Calculated properties

orthorhombic Na4Au2BiAs in Amm2
functional: r²SCAN
unit cell volume: 394.1 Å³
number of atoms in the cell: 16

cubic lanthanum monobismuthide (LaBi) in Fm-3m
functional: PBEsol
unit cell volume (Z = 4): 281.3 Å³
volume per atom: 35.16 Å³

SnO2 in Cc
functional: PBE
unit cell volume (Z = 8): 552.8 Å³

monoclinic Ni2Pd4Zn in C2/m
functional: r²SCAN
unit cell volume (Z = 2): 190.1 Å³
volume per atom: 13.58 Å³

D022 titanium trialuminide
functional: LDA
unit cell volume: 121.4 Å³
number of atoms in the cell: 8

monoclinic La4AsPI4 in C2/m
functional: rev-vdW-DF2
unit cell volume: 723.9 Å³
number of formula units Z: 2

TlCu4Ga3Cl16 in C222
functional: r²SCAN
unit cell volume: 1250 Å³
number of formula units Z: 2

orthorhombic In5P3SO2 in Pmm2
functional: LDA
unit cell volume: 261.3 Å³
number of formula units Z: 1

cubic W3Sn in Pm-3n
functional: r²SCAN
unit cell volume (8 atoms): 134.0 Å³

YZrN2 in C2/m
functional: r²SCAN
unit cell volume: 105.2 Å³
number of formula units Z: 2

trigonal Sr2CaTe3 in P-3m1
functional: WC
unit cell volume (6 atoms): 205.9 Å³

monoclinic Ni4Au2Cu3 in C2/m
functional: EAM (force field)
unit cell volume: 224.8 Å³
number of atoms in the cell: 18
volume per atom: 12.49 Å³

cubic Li3In in Fm-3m
functional: r²SCAN
unit cell volume: 294.2 Å³
number of formula units Z: 4

orthorhombic WFe3 in Cmcm
functional: r²SCAN
unit cell volume: 200.3 Å³
number of atoms in the cell: 16

monoclinic tantalum(IV) chloride (TaCl4) in C2/m
functional: HSE06
unit cell volume (20 atoms): 613.2 Å³
volume per atom: 30.66 Å³

tetragonal Ti2Nb2WRu3 in I4mm
functional: PBEsol
unit cell volume (Z = 4): 484.5 Å³
volume per atom: 15.14 Å³

trigonal Fr2ThI6 in P-3m1
functional: r2SCAN+D3(BJ)-ATM
unit cell volume (9 atoms): 437.4 Å³

monoclinic AuAgSn3 in C2
functional: PBE
unit cell volume: 505.3 Å³
number of formula units Z: 4

tetragonal IrNiGe in P4/nmm
functional: HSE06
unit cell volume: 78.01 Å³
number of atoms in the cell: 6
volume per atom: 13.00 Å³

chalcopyrite CuInS2 in I-42d
functional: PBE
unit cell volume (Z = 4): 349.6 Å³
volume per atom: 21.85 Å³

tetragonal KMgSb in P4/nmm
functional: r2SCAN+rVV10
unit cell volume (Z = 2): 188.3 Å³
volume per atom: 31.38 Å³

tetragonal HfCdGa2 in P4/mmm
functional: optB88-vdW
unit cell volume (Z = 1): 74.28 Å³
volume per atom: 18.57 Å³

Ag3AuS6 in P1
functional: PBEsol
unit cell volume: 199.2 Å³
number of formula units Z: 1

diamond-cubic Ge in Fd-3m
functional: Tersoff (force field)
unit cell volume: 181.0 Å³
number of atoms in the cell: 8